{"compound": "Y3Sn2Si2", "space_group": "C2/m", "method": "DFT (r2SCAN)", "number of 4d electrons per yttrium atom in filled states": 2.2, "band center ε_4d − E_F of occupied Y states [eV]": -2.23, "number of 5s electrons per tin atom in filled states": 1.3, "band center ε_5s − E_F of occupied Sn states [eV]": -7.79, "number of 5p electrons per tin atom in filled states": 2.9, "band center ε_5p − E_F of occupied Sn states [eV]": -2.68}